Computed values

| Compound | Space group | System | expt. | Theory | Remark | Result |
|---|---|---|---|---|---|---|
| amorphous Al₂O₃-doped ZnO (22 mol% Al₂O₃) | - | - | - | r²SCAN+rVV10 | a learned potential made the glass | ρ 4.417 g cm⁻³; elastic modulus 96.678 GPa; average cation CN 4.138; average bond distance 1.908 Å; energy of formation from the elements -2.212 eV/atom |
| FePd₂ | Cmcm, no. 63 | without spin polarization | - | DFT-r2SCAN | - | mass density 11.09 g cm⁻³; crystal binding energy relative to isolated atoms 3.75 eV/atom; total density of states (TDOS) at EF 2.545 per eV per atom |
| amorphous Se₅₂Si₂₂Ge₁₉As₇ | - | - | - | r²SCAN+rVV10 | a learned potential made the glass | ρ 3.88 g cm⁻³ |
| B₆Fe₂₂W | F4̄3m, no. 216 | - | - | DFT-r2SCAN | - | mass density 8.09 g cm⁻³; energy above the convex hull of competing phases 43 meV atom⁻¹; crystal binding energy relative to isolated atoms 5.21 eV/atom; total density of states (TDOS) at EF 0.59 per eV per atom |
| MgIrO4 | P2/c | - | - | DFT-r2SCAN | - | mass density 7.18 g cm⁻³; energy above the convex hull of competing phases 51 meV atom⁻¹; crystal binding energy relative to isolated atoms 4.82 eV/atom |
| LiSiB6 | R-3m | - | - | DFT-r2SCAN | - | mass density 2.39 g cm⁻³; energy above the convex hull of competing phases 110 meV atom⁻¹; crystal binding energy relative to isolated atoms 5.52 eV/atom |
| MnB₂ (manganese diboride) | P6/mmm, no. 191 | without spin polarization | MnB2 (hexagonal, P6/mmm): density = 5.34 g/cm³ (theoretical density from lattice) | DFT-r2SCAN | - | mass density 5.78 g cm⁻³; crystal binding energy relative to isolated atoms 5.18 eV/atom; total density of states (TDOS) at EF 1.467 per eV per atom |
| Ti3Sn | Pm-3m | -0.8% biaxial strain in the (001) plane | unstrained Ti3Sn (P63/mmc): density = 6 g/cm³ | DFT-r2SCAN | - | mass density 6.102 g cm⁻³; mean nearest-neighbour (NN) spacing 2.914 Å; minimum first-shell coordination distance d_min of Ti 2.914 Å; maximum distance from Ti to its first-shell neighbors 2.943 Å; out-of-plane strain normal to (001) 1.173 % |
| Mo₁₃N₁₂P₃ | P6̄2m, no. 189 | - | - | r²SCAN+rVV10 | - | mass density 7.91 g cm⁻³; crystal binding energy relative to isolated atoms 5.66 eV/atom; total density of states (TDOS) at EF 0.284 per eV per atom |
| Ta4Ni2Pt3 | Immm | - | - | DFT-r2SCAN | - | mass density 17.39 g cm⁻³; energy above the convex hull of competing phases 63 meV atom⁻¹; crystal binding energy relative to isolated atoms 6.97 eV/atom; total density of states (TDOS) at EF 0.60 per eV per atom |
| amorphous S₆₂As₃₈ | - | - | - | r²SCAN+rVV10 | a learned potential made the glass | ρ 3.038 g cm⁻³; elastic modulus 14.046 GPa; average atomic coordination 2.383; average bond distance 2.274 Å; energy of formation from the elements -0.063 eV/atom |
| pyrite-type CdS₂ | - | - | - | DFT-r2SCAN | - | mass density 4.59 g cm⁻³; energy above the convex hull of competing phases 51 meV atom⁻¹; crystal binding energy relative to isolated atoms 2.82 eV/atom |
| GaInNi₂O₅ | C2/m, no. 12 | - | - | r²SCAN+U | - | mass density 6.42 g cm⁻³; energy above the convex hull of competing phases 48 meV atom⁻¹ |
| Ag₂BeS₄Sn | I4̄, no. 82 | - | - | r²SCAN+rVV10 | - | mass density 4.68 g cm⁻³; energy above the convex hull of competing phases 18 meV atom⁻¹; crystal binding energy relative to isolated atoms 3.79 eV/atom |
| AlAs₃In₃Sb | Pmm2, no. 25 | - | - | DFT-r2SCAN | - | mass density 5.212 g cm⁻³; mean nearest-neighbour (NN) spacing 2.578 Å; lattice parameter a 4.336 Å; lattice constant b 8.623 Å; c lattice constant 6.118 Å; avg. NN distance at the As site (4 neighbors) 2.624 Å |
| CeLaN₂ | R3̄m, no. 166 | - | - | DFT-r2SCAN | - | mass density 7.33 g cm⁻³; energy above the convex hull of competing phases 0 meV atom⁻¹; crystal binding energy relative to isolated atoms 5.99 eV/atom; total density of states (TDOS) at EF 0.59 per eV per atom |
| PrAsO₄ (praseodymium orthoarsenate) | I4₁/amd, no. 141 | - | - | DFT-r2SCAN | - | mass density 5.30 g cm⁻³; energy above the convex hull of competing phases 6 meV atom⁻¹ |
| Cd₂SnTb | P4/mmm, no. 123 | - | - | r²SCAN+rVV10 | - | mass density 8.96 g cm⁻³; energy above the convex hull of competing phases -35 meV atom⁻¹; total density of states (TDOS) at EF 0.29 per eV per atom |
| AuRb₂S₄Sb | Pbcm, no. 57 | - | - | r²SCAN+rVV10 | - | mass density 4.27 g cm⁻³ |
| Sc2MgRh5B2 | P4/mbm | - | - | DFT-r2SCAN | - | mass density 8.06 g cm⁻³; energy above the convex hull of competing phases -44 meV atom⁻¹; crystal binding energy relative to isolated atoms 5.79 eV/atom; total density of states (TDOS) at EF 0.40 per eV per atom |
| Nb4AuSiC2 | P-6m2 | - | - | DFT-r2SCAN | - | mass density 8.884 g cm⁻³; mean nearest-neighbour (NN) spacing 2.337 Å; lattice parameter a 3.220 Å; c lattice constant 12.92 Å; avg. NN distance at the Si site (12 neighbors) 2.936 Å |
| Al₃CaCu₂ | P6/mmm, no. 191 | - | - | DFT-r2SCAN | - | mass density 4.06 g cm⁻³; energy above the convex hull of competing phases -9 meV atom⁻¹; crystal binding energy relative to isolated atoms 3.80 eV/atom; total density of states (TDOS) at EF 0.25 per eV per atom |
| AuCu₅Y₈Zn₂ | I4/mmm, no. 139 | - | - | DFT-r2SCAN | - | mass density 6.539 g cm⁻³; mean nearest-neighbour (NN) spacing 3.011 Å; lattice parameter a 4.958 Å; c lattice constant 28.04 Å; Au–neighbour distance averaged over the 8 closest atoms 3.049 Å; Cu–neighbour distance averaged over the 8 closest atoms 3.020 Å |
| amorphous ZnO-SnO₂-MgO (31 mol% SnO₂ and 30 mol% MgO, balance ZnO) | - | - | - | r²SCAN+rVV10 | a learned potential made the glass | ρ 5.437 g cm⁻³; elastic modulus 123.375 GPa; average cation CN 5.027; average bond distance 2.037 Å; energy of formation from the elements -1.999 eV/atom |